Simulation summary

Sr₂MnSbO₆ [I4/m] by r2SCAN+U → average electron effective mass 1.10 m₀
K₂AcBiS₄ [P2/m] by r2SCAN+rVV10 → average electron effective mass 0.47 m₀